## cubic perovskite ZnKF₃, free holes
HSE06 + SOC results
Seebeck coefficient α for a doping density of 1e+18/cm³ at 600 K: 774 μV/K
Seebeck coefficient α for a doping density of 1e+19/cm³ at 600 K: 575 μV/K
Seebeck coefficient α for a doping density of 1e+20/cm³ at 600 K: 377 μV/K
Seebeck coefficient α for a doping density of 1e+21/cm³ at 600 K: 178 μV/K

## C₆H₁₀O₃ [P3₂], under an applied pressure of 8 GPa
HSE06+D3(BJ) results
computed band-gap energy: 6.12 eV

## Y₂CuGa intermetallic [P2₁/m]
r²SCAN results
elastic stiffness constant C11: 106 GPa
elastic stiffness constant C12: 53.2 GPa
elastic stiffness constant C13: 40.1 GPa
elastic stiffness constant C22: 113 GPa
elastic stiffness constant C23: 59.4 GPa
elastic stiffness constant C33: 97.1 GPa

## barium lanthanum tin oxide Ba₃LaSn₂O₉ [P3̄m1]
r²SCAN results
average atomic basin volume of barium from Bader analysis: 23.9 Å³
average atomic basin volume of lanthanum from Bader analysis: 17.0 Å³
average atomic basin volume of tin from Bader analysis: 9.7 Å³
average atomic basin volume of oxygen from Bader analysis: 14.5 Å³

## Mg₂Sr₂GeSi [P6̄m2]
r²SCAN results
energy above the ground-state hull: 74 meV per atom
atomisation energy per atom: 3.08 eV atom⁻¹
mass per unit volume: 3.33 g cm⁻³

## C₆H₆Cl₂N₂Pt [P2₁/c]
r²SCAN+rVV10 results
average partial charge on platinum by Bader partitioning: 0.76 e
average partial charge on carbon by Bader partitioning: 0.28 e
average partial charge on nitrogen by Bader partitioning: -1.22 e
average partial charge on hydrogen by Bader partitioning: 0.18 e
average partial charge on chlorine by Bader partitioning: -0.55 e

## Sr₆CuAu₂ intermetallic [Pnnm]
r²SCAN results
total DOS at the Fermi energy calculated with SOC: 0.60 per eV per atom

## lanthanum rhodium silver antimonide La₂Rh₃AgSb₄ [P4̄m2]
r²SCAN results
5d orbital population per La atom (occupied states): 2.2
occupied La 5d band center relative to the Fermi level: -2.43 eV
4f orbital population per La atom (occupied states): 0.2
occupied La 4f band center relative to the Fermi level: -1.59 eV
4d orbital population per Rh atom (occupied states): 8.5
occupied Rh 4d band center relative to the Fermi level: -2.56 eV

## magnesium indium bromide MgInBr₃ [R3̄]
r²SCAN+rVV10 results
mass per unit volume: 3.99 g cm⁻³
atomisation energy per atom: 3.04 eV atom⁻¹

## Sc₃Rh₂Al₉ intermetallic [Immm]
r²SCAN results
CIELAB lightness L*: 78
CIELAB a*: -1
CIELAB b*: 3
chroma in the CIE L*a*b* colour space: 3

## silver indium aluminum selenide Ag₂InAlSe₄ [I4̄]
r²SCAN + SOC results
remark: The undoped crystal's own electrons and holes change the coefficient by 10 μV/K or more up to 10¹⁸ per cm³ at 900 K, and the second set's often at heavier doping and lower temperature too. Those values hang on the gap, and on giving electrons and holes the same relaxation time. r2SCAN usually makes a gap too narrow. HSE06 gives these bands a gap of 1.57 eV
σa/τ (undoped, 600 K): 0.00024 ×10¹⁸ per Ω m s
σa/τ (undoped, 900 K): 0.014 ×10¹⁸ per Ω m s
relaxation-time-normalized electrical conductivity of the undoped crystal parallel to the c axis at 600 K: 0.00024 ×10¹⁸ per Ω m s
relaxation-time-normalized electrical conductivity of the undoped crystal parallel to the c axis at 900 K: 0.014 ×10¹⁸ per Ω m s

## Tb₃SiBr₃ [I4₁32]
r²SCAN+rVV10 results
formation energy: -1.62 eV atom⁻¹

## titanium oxide TiO₂ [P321], (101̄1) surface plane
r²SCAN results
γ_surf: 1.09 J m-2
lab value: TiO2 (rutile, P42/mnm): mean surface energy = 2.2 J/m² (anhydrous surface)

## MoPt2-type Pt₂V [Immm]
GGA-PBEsol results
Debye characteristic temperature from elastic data: 381.7 K

## copper indium aluminum selenide Cu₄In₃AlSe₈ [P1]
r²SCAN results
remark: without LO-TO splitting
highest-frequency Γ mode without LO–TO splitting: 346 cm⁻¹

## lithium silver fluoride Li₃Ag₂F₄ [P3m1]
r²SCAN results
formation energy: -2.33 eV atom⁻¹

## zinc manganese oxide ZnMn₂O₈ [P3̄]
r²SCAN+rVV10 results
elastic stiffness constant C11: 55.5 GPa
elastic stiffness constant C12: 1.7 GPa
elastic stiffness constant C13: 17.6 GPa
elastic stiffness constant C33: 38.4 GPa
elastic stiffness constant C44: 19.9 GPa
elastic stiffness constant C14: -6.8 GPa

## Ba2SrAg [P212121]
r²SCAN results
logarithmic volume derivative of the magnetic moment: 0.31
modulus of hydrostatic compression: 13.3 GPa

## FrK2Ag3As2 [R-3m]
r²SCAN+rVV10 results
main component Vzz of the EFG tensor at Fr: -8.11 ×10²¹ V/m²
η of the EFG at Fr: 0.00
main component Vzz of the EFG tensor at K: 0.83 ×10²¹ V/m²
η of the EFG at K: 0.00
unsigned quadrupole coupling constant (QCC) of K: 1.22 MHz
position of the highest-frequency peak in the potassium NQR spectrum: 0.608 MHz

## MgLa2SnO6 [R-3]
r²SCAN+D3(BJ) results
lowest optical phonon frequency at Γ (imaginary shown as negative): -29.20 cm⁻¹
⟨ε∞⟩: 4.284
long-wavelength index of refraction (isotropic average): 2.070
extraordinary minus ordinary refractive index: -0.075

## monoclinic ZrO₂, complex formed by a N atom occupying an O lattice site and a Ga atom occupying a Zr lattice site (N(O)–Ga(Zr))
PBE0 results
charge-state transition level (4+/3+) referenced to the VBM: 1.25 eV
charge-state transition level (3+/2+) referenced to the VBM: 1.88 eV
charge-state transition level (2+/2−) referenced to the VBM: 2.78 eV

## BaAg₆Al₄ intermetallic [P6̄m2]
r²SCAN results
imaginary part of the interband dielectric function at 0.5 eV: 125
imaginary part of the interband dielectric function at 0.75 eV: 60
imaginary part of the interband dielectric function at 1 eV: 35
imaginary part of the interband dielectric function at 1.25 eV: 29
imaginary part of the interband dielectric function at 1.5 eV: 17
imaginary part of the interband dielectric function at 2 eV: 12

## zincblende BeS [F4̄3m], Cu at an interstitial site (Cuᵢ), at the chemical potential limit most favorable to the defect
r²SCAN with HSE06 band edges results
remark: further charges may be stable
defect formation energy at the valence band maximum (q = +1): 0.47 eV
defect formation energy at the valence band maximum (q = -1): 8.16 eV

## cadmium mercury zinc sulfide Cd₃Hg₂Zn₃S₈ [P3m1]
GLLB-SC results
computed band-gap energy: 1.54 eV

## Bi₂Si₂O₇ [C2/m], under an applied pressure of 6 GPa
r²SCAN results
lattice parameter a: 7.048 Å
lattice parameter b: 8.643 Å
length of lattice vector c: 4.714 Å
mass per unit volume: 6.851 g cm⁻³
nearest-neighbor distance averaged over all atoms: 1.739 Å
minimum distance from O to its nearest neighbors: 1.612 Å

## C₂H₄N₆O [Pnn2]
r²SCAN+rVV10 results
formation energy: -0.06 eV atom⁻¹

## tetragonal ZnSiAs₂(100) grown on TiO₂(112) (I4₁/amd)
r²SCAN+rVV10 results
ideal work of separation: 0.55 J m-2
d_min (film–substrate): 2.01 Å
interfacial dipole shift: -0.64 eV

## zinc oxide ZnO [R3m]
r²SCAN results
wavenumber of the highest-lying longitudinal polar phonon: 564 cm⁻¹
lab value: ZnO (wurtzite, P63mc): zone-centre LO phonon = 591 cm⁻¹ (E1, bulk, Raman spectroscopy)

## Y3Ru4Ga4 [Immm]
r²SCAN results
magnetisation μ0M: 0.095 T
spin polarization at the Fermi level: -1 %

## K4Tb3ErSe8 [R-3m]
r²SCAN+rVV10 shifted to the HSE06 gap results
refractive index extrapolated to infinite wavelength: 2.29
clamped-ion dielectric permittivity ε(∞): 5.23
real refractive index (589 nm): 2.43
static electronic birefringence: 0.127
birefringence at 589 nm: 0.176
direct absorption onset at α = 1 μm⁻¹: 3.46 eV

## CH₆MnN₁₀ [P2₁/c]
r²SCAN+rVV10 results
electron DOS effective mass: 4.4 m₀
effective density of states in the conduction band at 300 K: 2.3e+20 cm⁻³
separation between the lowest conduction band and the next one of the same spin: 0.00 eV
hole mass: 6.9 m₀
hole DOS effective mass: 7.0 m₀
effective density of states in the valence band at 300 K: 4.7e+20 cm⁻³

## vanadium chromium silicide VCr₂Si [P4₂/mmc]
r²SCAN results
Re εr at 633 nm wavelength: 0.47
dielectric loss factor ε″ at 633 nm wavelength: 40